## orthorhombic PON (space group I2_12_12_1)
the Bethe-Salpeter equation for an X-ray absorption spectrum (on r2SCAN's bands) results
cross-section at the first peak of the N K edge by the Bethe-Salpeter equation: 2.82 Mb